Mg3CdTeS3 in R3m, -1% axial strain in the [11-20] direction by r2SCAN meta-GGA -> lowest optical phonon at the zone centre (negative if imaginary) 64.21 cm⁻¹, mean electronic relative permittivity 4.549, long-wavelength refractive index (mean over directions) 2.133
LuH2I in R-3m by optB88-vdW -> lowest optical phonon at the zone centre (negative if imaginary) 57.94 cm⁻¹
TiPt2S3Se3 in P3m1, (0001) in-plane biaxial strain of -4.5% by rVV10 -> lowest optical phonon at the zone centre (negative if imaginary) 16.28 cm⁻¹
α-hafnium nitride bromide by r²SCAN+D3(BJ) -> lowest optical phonon at the zone centre (negative if imaginary) 61.73 cm⁻¹, mean lattice thermal conductivity at 300 K 11.05 W/(m K), mean lattice thermal conductivity at 300 K with a single isotope of each element 11.19 W/(m K)
MgIn2GeN4 in I-42m, under biaxial strain of -1.5% in the (100) plane, other dimensions fixed by GGA-PBEsol -> lowest optical phonon at the zone centre (negative if imaginary) 140.1 cm⁻¹
Ca5VO6 in C2/m, -1% axial strain in the [010] direction by r2SCAN meta-GGA (remark: not the ground state) -> lowest optical phonon at the zone centre (negative if imaginary) 187.2 cm⁻¹
MnOsAl in P4/nmm, -2% axial strain in the [100] direction by PET-OMat-S (machine-learned potential) -> lowest optical phonon at the zone centre (negative if imaginary) 106.8 cm⁻¹
InSc2Hf in P4/mmm by GGA-PBEsol -> lowest optical phonon at the zone centre (negative if imaginary) 93.50 cm⁻¹, resistivity from phonons at 300 K (in the basal plane) 31.82 μΩ cm, resistivity from phonons at 300 K (along c) 70.98 μΩ cm, electron-phonon coupling constant λ 0.448, electrons' mean free path at 300 K 3.914 nm